{"formula": "Cu7Sn", "sg": "Fm-3m", "xc": "r2SCAN", "energy above hull [meV/atom]": 59, "cohesive energy [eV/atom]": 3.76, "states at Fermi level [per eV per atom]": 0.24, "unenhanced Sommerfeld coefficient [mJ/(mol K²)]": 4.48, "density [g/cm³]": 9.16, "formation energy with spin-orbit coupling [eV/atom]": 0.059}
{"formula": "trigonal ScRhSb2", "sg": "P-3m1", "xc": "r2SCAN", "energy above hull [meV/atom]": 65, "cohesive energy [eV/atom]": 4.44, "states at Fermi level [per eV per atom]": 0.40, "unenhanced Sommerfeld coefficient [mJ/(mol K²)]": 3.72, "density [g/cm³]": 7.32, "formation energy with spin-orbit coupling [eV/atom]": -0.795}
{"formula": "BaSrPdAu", "sg": "Amm2", "xc": "r2SCAN", "energy above hull [meV/atom]": 8, "cohesive energy [eV/atom]": 3.54, "states at Fermi level [per eV per atom]": 0.44, "unenhanced Sommerfeld coefficient [mJ/(mol K²)]": 4.12, "density [g/cm³]": 7.24, "formation energy with spin-orbit coupling [eV/atom]": -0.702}
{"formula": "tetragonal NbCo2Pt", "sg": "P4/mmm", "xc": "r2SCAN", "energy above hull [meV/atom]": 73, "cohesive energy [eV/atom]": 5.67, "states at Fermi level [per eV per atom]": 0.28, "unenhanced Sommerfeld coefficient [mJ/(mol K²)]": 2.64, "density [g/cm³]": 12.79, "formation energy with spin-orbit coupling [eV/atom]": -0.282}
{"formula": "cubic WFe4Zn", "sg": "F-43m", "xc": "r2SCAN", "energy above hull [meV/atom]": 194, "cohesive energy [eV/atom]": 4.50, "states at Fermi level [per eV per atom]": 0.56, "unenhanced Sommerfeld coefficient [mJ/(mol K²)]": 7.86, "density [g/cm³]": 10.47, "formation energy with spin-orbit coupling [eV/atom]": 0.193}
{"formula": "Hf2ZrNi4As4", "sg": "Pm", "xc": "r2SCAN", "energy above hull [meV/atom]": 21, "cohesive energy [eV/atom]": 5.22, "states at Fermi level [per eV per atom]": 0.16, "unenhanced Sommerfeld coefficient [mJ/(mol K²)]": 4.1, "density [g/cm³]": 9.33, "formation energy with spin-orbit coupling [eV/atom]": -0.806}
{"formula": "tetragonal Ti3Nb2", "sg": "I4/mmm", "xc": "r2SCAN", "energy above hull [meV/atom]": 78, "cohesive energy [eV/atom]": 5.31, "states at Fermi level [per eV per atom]": 1.21, "unenhanced Sommerfeld coefficient [mJ/(mol K²)]": 14.25, "density [g/cm³]": 6.16}
{"formula": "tetragonal Mg2ZnGa", "sg": "P4/mmm", "xc": "r2SCAN", "energy above hull [meV/atom]": 73, "cohesive energy [eV/atom]": 2.02, "states at Fermi level [per eV per atom]": 0.33, "unenhanced Sommerfeld coefficient [mJ/(mol K²)]": 3.12, "density [g/cm³]": 4.24}
{"formula": "orthorhombic AlPSe4", "sg": "I222", "xc": "r2SCAN+rVV10", "vibrational entropy (50 K) [J/(mol K)]": 41.4, "vibrational entropy (100 K) [J/(mol K)]": 89.4, "vibrational entropy (200 K) [J/(mol K)]": 160.8, "vibrational entropy (298 K) [J/(mol K)]": 211.8, "vibrational entropy (600 K) [J/(mol K)]": 310.2, "vibrational entropy (1000 K) [J/(mol K)]": 385.2}
{"formula": "NbV3Se2S6", "sg": "Pmm2", "xc": "r2SCAN+rVV10", "energy above hull [meV/atom]": 57, "cohesive energy [eV/atom]": 4.82, "states at Fermi level [per eV per atom]": 0.12, "unenhanced Sommerfeld coefficient [mJ/(mol K²)]": 3.2, "density [g/cm³]": 4.33}
{"formula": "hexagonal GdCuSn", "sg": "P63mc", "xc": "r2SCAN", "energy above hull [meV/atom]": 6, "cohesive energy [eV/atom]": 4.36, "states at Fermi level [per eV per atom]": 0.11, "unenhanced Sommerfeld coefficient [mJ/(mol K²)]": 0.75, "density [g/cm³]": 8.56, "formation energy with spin-orbit coupling [eV/atom]": -0.632}
{"formula": "tetragonal Mn3FeCo4", "sg": "P4/mmm", "xc": "r2SCAN", "energy above hull [meV/atom]": 48, "cohesive energy [eV/atom]": 4.31, "states at Fermi level [per eV per atom]": 0.64, "unenhanced Sommerfeld coefficient [mJ/(mol K²)]": 12.00, "density [g/cm³]": 8.25}